PBE0 predicts that Li2Ca11Mg21Ga2O36 (space group P3m1) has a total spin moment of 0.00 μB/formula unit.
r²SCAN+rVV10 predicts that LiRh5In6 (space group Pmmn) has a total spin moment of 0.00 μB/formula unit.
optB86b-vdW gives Tl<sub>2</sub>PbGeI<sub>6</sub> (space group R3, no. 146) a total spin moment of 0.00 μB/formula unit.
r²SCAN+rVV10 gives AgBS<sub>2</sub> (space group R3c, no. 161) a total spin moment of 0.00 μB/formula unit.
DFT (r2SCAN) predicts that Ba2ZnF6 (space group I4/mmm) has a total spin moment of 0.00 μB/formula unit.
DFT (r2SCAN) gives cinnabar-type mercury telluride a total spin moment of 0.00 μB/formula unit.
DFT (r2SCAN) gives CsLiP2O6 (space group I-42m) a total spin moment of 0.00 μB/formula unit.
DFT (r2SCAN) predicts that LaGdS3 (space group Pnma) has a total spin moment of 0.00 μB/formula unit.
r²SCAN+rVV10 gives Cs2SrMn4As4 (space group I4/mmm) a total spin moment of 0.00 μB/formula unit.
DFT (r2SCAN) gives Mn<sub>5</sub>CdS (space group P4/mmm, no. 123) a total spin moment of 0.00 μB/formula unit.
DFT (PBE) gives IrAl<sub>5</sub> (space group I4/mcm, no. 140) a total spin moment of 0.00 μB/formula unit.
DFT (r2SCAN) gives Rb<sub>2</sub>Ni<sub>3</sub>HfF<sub>12</sub> (space group R-3m, no. 166) (remark: another spin order may be lower) a total spin moment of 2.00 μB/formula unit.
DFT (r2SCAN) predicts that Pt<sub>4</sub>V<sub>2</sub>Nb<sub>2</sub>O<sub>13</sub> (space group Imm2, no. 44) (remark: another spin order may be lower) has a total spin moment of 1.87 μB/formula unit.
r²SCAN+rVV10 predicts that YInS<sub>2</sub> (space group C2, no. 5) has a total spin moment of 0.00 μB/formula unit.
DFT (r2SCAN) gives Fe6CoSn (space group R-3m) a total spin moment of 17.93 μB/formula unit.
hybrid DFT (HSE06) gives Tl3InTiGeO10 (space group P21/m) a total spin moment of 0.00 μB/formula unit.
r²SCAN+U predicts that CaBiFeO4 (space group Pmc21) has a total spin moment of 0.00 μB/formula unit.
PBE+U gives CsNi<sub>2</sub>As<sub>6</sub>O<sub>18</sub> (space group Cm, no. 8) (remark: another spin order may be lower) a total spin moment of 3.00 μB/formula unit.
DFT (r2SCAN) predicts that UNiZn (space group P-62m, no. 189) has a total spin moment of 0.00 μB/formula unit.
DFT (r2SCAN) gives ThOsIn (space group Pnma) a total spin moment of 0.00 μB/formula unit.
DFT (PBEsol) predicts that manganese bismuth (MnBi) (space group P6<sub>3</sub>/mmc, no. 194) has a total spin moment of 3.36 μB/formula unit.
r²SCAN+rVV10 predicts that Hg<sub>5</sub>O<sub>2</sub>F<sub>5</sub> (space group P-1, no. 2) has a total spin moment of 0.00 μB/formula unit.
DFT (r2SCAN) predicts that YInTiO<sub>5</sub> (space group P4/mmm, no. 123) has a total spin moment of 0.00 μB/formula unit.
DFT (r2SCAN) gives Sr<sub>5</sub>Pt<sub>2</sub>Zn<sub>5</sub> (space group C2/m, no. 12) a total spin moment of 0.00 μB/formula unit.